DFT results

r2SCAN+rVV10 predicts that YSc2Ge6SbTe12 (C2/m) has a modulus of elasticity in shear of 26 GPa and a tensile modulus of 63 GPa.

r2SCAN+rVV10 gives tetragonal UNBr (P4/nmm, no. 129) a B/G ratio of 1.31, a speed of longitudinal sound waves of 3.29 km s⁻¹, a sound velocity vT (shear mode) of 2.02 km s⁻¹, a mean sound velocity vm of 2.23 km s⁻¹, a ΘD of 245 K and a minimum lattice thermal conductivity of 0.56 W/mK.